SnGeSTe (space group Pm) by rVV10 -> unit cell volume 224.8 Å³, number of atoms in the cell 8